{"formula": "Bi2CuO4", "sg": "P4/ncc", "case": "Cu 2p core level, reference: copper, in space group 225", "xc": "r2SCAN", "remark": "Divalent Cu's line probably comes out about 2 eV too low, so even the shift's sign may be wrong", "core-level shift in the initial-state approximation [eV]": -0.04}
{"formula": "BaMgSnSb2", "sg": "Cmc21", "xc": "r²SCAN+rVV10", "√⟨u²⟩ per Cartesian component for Ba at 298 K [Å]": 0.122, "√⟨u²⟩ per Cartesian component for Mg at 298 K [Å]": 0.123, "√⟨u²⟩ per Cartesian component for Sn at 298 K [Å]": 0.122, "√⟨u²⟩ per Cartesian component for Sb at 298 K [Å]": 0.115}